- Cd₃SbCl₃ (space group Pm): r²SCAN average volume per atom 34 Å3/atom
- B4Al2PSb5 (space group P3m1): r²SCAN average volume per atom 20 Å3/atom